r2SCAN gives Nb2MoIr intermetallic in P4/mmm an unscreened free-carrier plasma energy ħω_p of 5.09 eV, a minimum principal-axis bare plasma energy ħω_p,min of 5.02 eV, an energy of the lowest plasmon mode of 11.78 eV, a LSPR quality factor −ε′/ε″ (λ = 633 nm) of 0.29, a solar absorptivity of the opaque material of 34 % and a daylight transmittance of a 10 nm film of 14 %. r2SCAN+rVV10 predicts that SrSbS2F in P4/nmm has a shortest Sb–S bond length of 2.38 angstrom and a shortest Sr–F bond length of 2.46 angstrom. r2SCAN+rVV10 predicts that C15H13F in Cc has a ΔE_hull of 170 meV per atom, an E_coh of 5.14 eV atom⁻¹ and a density of 1.33 g cm⁻³. r2SCAN with HSE06 band edges predicts that a native O interstitial in ferroelectric lithium metaniobate (at the defect's most favorable μ limit) (remark: further charges may be stable) has a formation energy ΔE_f with the Fermi level at the center of the bandgap of 2.85 eV.